Computed values

Formula & Symmetry & Method & Result \\
\hline
GdTa6Cl18 & R-3 & r2SCAN+rVV10 & Cl 3p-band center vs. VBM (occupied states) -4.68 eV \\
CeSeCl & P2$_{1}$/c, No. 14 & r2SCAN+rVV10 & Cl 3p-band center vs. VBM (occupied states) -4.49 eV \\
Na$_{2}$AgPaBr$_{8}$ & P2/m, No. 10 & r2SCAN+rVV10 & Br 4p-band center vs. VBM (occupied states) -2.48 eV \\
Rb$_{2}$Ag$_{2}$NpS$_{4}$ & C2/m, No. 12 & r2SCAN+rVV10 & Np 5f-band center vs. VBM (occupied states) -0.92 eV; n(S 3p) per atom summed over filled states 4.8; S 3p-band center vs. VBM (occupied states) -2.44 eV \\